BaRhIrAs2 (I-4m2) | DFT-r2SCAN | volume-normalized absorption cross section of a small nanosphere in water (400–700 nm) 16 μm²/μm³ | volume-normalized absorption cross section of a small nanosphere in water (700–1350 nm) 9.1 μm²/μm³
W2Ca2N5 (C2/m) | DFT-r2SCAN | volume-normalized absorption cross section of a small nanosphere in water (400–700 nm) 6.2 μm²/μm³ | volume-normalized absorption cross section of a small nanosphere in water (700–1350 nm) 2.6 μm²/μm³
AlZn2Rh4Zr (P4/mmm) | DFT-r2SCAN | volume-normalized absorption cross section of a small nanosphere in water (400–700 nm) 12 μm²/μm³ | volume-normalized absorption cross section of a small nanosphere in water (700–1350 nm) 5.2 μm²/μm³
Al2GaPd6 (P42/mnm) | DFT-r2SCAN | volume-normalized absorption cross section of a small nanosphere in water (400–700 nm) 24 μm²/μm³ | volume-normalized absorption cross section of a small nanosphere in water (700–1350 nm) 4.6 μm²/μm³
RhNbTe5 (Cmcm) | r2SCAN+rVV10 | volume-normalized absorption cross section of a small nanosphere in water (400–700 nm) 13 μm²/μm³ | volume-normalized absorption cross section of a small nanosphere in water (700–1350 nm) 6.1 μm²/μm³
CaMgAg2Ga2 (P-3m1) | DFT-r2SCAN | volume-normalized absorption cross section of a small nanosphere in water (400–700 nm) 20 μm²/μm³ | volume-normalized absorption cross section of a small nanosphere in water (700–1350 nm) 3.4 μm²/μm³
PdCo2P (Cmcm) | DFT-r2SCAN | volume-normalized absorption cross section of a small nanosphere in water (400–700 nm) 17 μm²/μm³ | volume-normalized absorption cross section of a small nanosphere in water (700–1350 nm) 4.8 μm²/μm³
Ag3SeF2 (Immm) | DFT-r2SCAN | volume-normalized absorption cross section of a small nanosphere in water (400–700 nm) 21 μm²/μm³ | volume-normalized absorption cross section of a small nanosphere in water (700–1350 nm) 5.2 μm²/μm³
Zn3Au2Ba2 (C2/m) | DFT-r2SCAN | volume-normalized absorption cross section of a small nanosphere in water (400–700 nm) 20 μm²/μm³ | volume-normalized absorption cross section of a small nanosphere in water (700–1350 nm) 5.7 μm²/μm³
Mg3La4 (I4/mmm) | DFT-r2SCAN | volume-normalized absorption cross section of a small nanosphere in water (400–700 nm) 18 μm²/μm³ | volume-normalized absorption cross section of a small nanosphere in water (700–1350 nm) 3.8 μm²/μm³
SnFeRh2 (I4/mmm) | DFT-r2SCAN | volume-normalized absorption cross section of a small nanosphere in water (400–700 nm) 12 μm²/μm³ | volume-normalized absorption cross section of a small nanosphere in water (700–1350 nm) 5.4 μm²/μm³
Ta2Nb5Al (I4/mmm) | DFT-r2SCAN | volume-normalized absorption cross section of a small nanosphere in water (400–700 nm) 15 μm²/μm³ | volume-normalized absorption cross section of a small nanosphere in water (700–1350 nm) 3.1 μm²/μm³
PtNiSi2 (P21/m) | DFT-r2SCAN | volume-normalized absorption cross section of a small nanosphere in water (400–700 nm) 12 μm²/μm³ | volume-normalized absorption cross section of a small nanosphere in water (700–1350 nm) 7.3 μm²/μm³
CuNi3C (Pm-3m) | DFT-r2SCAN | volume-normalized absorption cross section of a small nanosphere in water (400–700 nm) 24 μm²/μm³ | volume-normalized absorption cross section of a small nanosphere in water (700–1350 nm) 5.8 μm²/μm³
Co2La2Cl (P-6m2) | DFT-r2SCAN | volume-normalized absorption cross section of a small nanosphere in water (400–700 nm) 15 μm²/μm³ | volume-normalized absorption cross section of a small nanosphere in water (700–1350 nm) 6.9 μm²/μm³
TaHfN2 (Pbcm) | DFT-r2SCAN | volume-normalized absorption cross section of a small nanosphere in water (400–700 nm) 15 μm²/μm³ | volume-normalized absorption cross section of a small nanosphere in water (700–1350 nm) 8.0 μm²/μm³
Zn2Rh4FeZr (P4/mmm) | DFT-r2SCAN | volume-normalized absorption cross section of a small nanosphere in water (400–700 nm) 9.8 μm²/μm³ | volume-normalized absorption cross section of a small nanosphere in water (700–1350 nm) 3.8 μm²/μm³
Hf2AsS2 (R-3m) | r2SCAN+rVV10 | volume-normalized absorption cross section of a small nanosphere in water (400–700 nm) 14 μm²/μm³ | volume-normalized absorption cross section of a small nanosphere in water (700–1350 nm) 8.4 μm²/μm³
GaBa2 (I4/mmm) | r2SCAN+rVV10 | volume-normalized absorption cross section of a small nanosphere in water (400–700 nm) 35 μm²/μm³ | volume-normalized absorption cross section of a small nanosphere in water (700–1350 nm) 8.8 μm²/μm³
Pd3Ca2Sb2 (C2/m) | DFT-r2SCAN | volume-normalized absorption cross section of a small nanosphere in water (400–700 nm) 21 μm²/μm³ | volume-normalized absorption cross section of a small nanosphere in water (700–1350 nm) 7.4 μm²/μm³
TaRu3Si2 (P4/mmm) | DFT-r2SCAN | volume-normalized absorption cross section of a small nanosphere in water (400–700 nm) 10 μm²/μm³ | volume-normalized absorption cross section of a small nanosphere in water (700–1350 nm) 8.7 μm²/μm³
Y8AsP3Se4 (R-3m) | DFT-r2SCAN | volume-normalized absorption cross section of a small nanosphere in water (400–700 nm) 9.1 μm²/μm³ | volume-normalized absorption cross section of a small nanosphere in water (700–1350 nm) 25 μm²/μm³
GeI3Br4 (Amm2) | r2SCAN+rVV10 | volume-normalized absorption cross section of a small nanosphere in water (400–700 nm) 5.9 μm²/μm³ | volume-normalized absorption cross section of a small nanosphere in water (700–1350 nm) 17 μm²/μm³
Sr2Zn2Al (Immm) | DFT-r2SCAN | volume-normalized absorption cross section of a small nanosphere in water (400–700 nm) 22 μm²/μm³ | volume-normalized absorption cross section of a small nanosphere in water (700–1350 nm) 5.2 μm²/μm³
KSrF4 (I41/amd) | DFT-r2SCAN | volume-normalized absorption cross section of a small nanosphere in water (400–700 nm) 4.4 μm²/μm³ | volume-normalized absorption cross section of a small nanosphere in water (700–1350 nm) 25 μm²/μm³
ZnRu2Hf (P4/mmm) | DFT-r2SCAN | volume-normalized absorption cross section of a small nanosphere in water (400–700 nm) 12 μm²/μm³ | volume-normalized absorption cross section of a small nanosphere in water (700–1350 nm) 7.8 μm²/μm³
GaPd4 (Fdd2) | DFT-r2SCAN | volume-normalized absorption cross section of a small nanosphere in water (400–700 nm) 17 μm²/μm³ | volume-normalized absorption cross section of a small nanosphere in water (700–1350 nm) 4.6 μm²/μm³
AlAgBa2 (R3m) | r2SCAN+rVV10 | volume-normalized absorption cross section of a small nanosphere in water (400–700 nm) 50 μm²/μm³ | volume-normalized absorption cross section of a small nanosphere in water (700–1350 nm) 6.7 μm²/μm³
AuPt4 (Immm) | DFT-r2SCAN | volume-normalized absorption cross section of a small nanosphere in water (400–700 nm) 13 μm²/μm³ | volume-normalized absorption cross section of a small nanosphere in water (700–1350 nm) 2.1 μm²/μm³
TiTaZn4 (F-43m) | DFT-r2SCAN | volume-normalized absorption cross section of a small nanosphere in water (400–700 nm) 16 μm²/μm³ | volume-normalized absorption cross section of a small nanosphere in water (700–1350 nm) 4.8 μm²/μm³
Pd5CuZn4 (P4/mmm) | DFT-r2SCAN | volume-normalized absorption cross section of a small nanosphere in water (400–700 nm) 24 μm²/μm³ | volume-normalized absorption cross section of a small nanosphere in water (700–1350 nm) 5.0 μm²/μm³
Mg3Ni2Si3 (Cmcm) | DFT-r2SCAN | volume-normalized absorption cross section of a small nanosphere in water (400–700 nm) 16 μm²/μm³ | volume-normalized absorption cross section of a small nanosphere in water (700–1350 nm) 5.4 μm²/μm³